DFT results

Formula, Space group, Case, Method, Coefficient of linear thermal expansion (CLTE) at 300 K from MD simulations using a universal machine-learning potential [10⁻⁶/K]
triclinic AlTlSi2Te6, "P1, No. 1", temperature: 800, "PET-MAD, by classical dynamics at 300 K", 14.6
orthorhombic PtNiTa, "Pbcm, No. 57", temperature: 1600, "PET-MAD, by classical dynamics at 300 K", 9.8
tetragonal GdRb3F6, "I4/m, No. 87", temperature: 1200, "PET-OMat, by classical dynamics at 300 K", 31.0
rhombohedral W3TiCs2O12, "R-3m, No. 166", temperature: 1200, "PET-MAD, by classical dynamics at 300 K", 6.8